First-principles data

TiFe [Pm-3m]
functional: r2SCAN, quasi-harmonic to first order, at constant pressure, with the electrons' part, if any
heat capacity at constant pressure at 300 K (r2SCAN): 44.8 J/(mol K)
measured: heat capacity = 46.75 J/(mol K) (298 K)